According to r2SCAN+rVV10, tetragonal Ba3CdO (I4/mcm) has a unit cell volume (20 atoms) of 654.6 Å³ and a volume per atom of 32.73 Å³.
At the PBE+U level, orthorhombic SrTlVO4 (P2_12_12_1) shows a unit cell volume (Z = 4) of 465.9 Å³ and a volume per atom of 16.64 Å³.